Calculated properties

FeNiPt8 in P2/m by DFT (PBEsol) -> computed band-gap energy 0.00 eV
(AlxY1−x)2O3 (x = 0.75) in R-3c, No. 167, substitutionally disordered alloy by HSE06 hybrid DFT (remark: The cell didn't keep the structure that is given, since its atoms moved up to 1.3 Å from their sites, so its values are those of a distorted form) -> computed band-gap energy 6.11 eV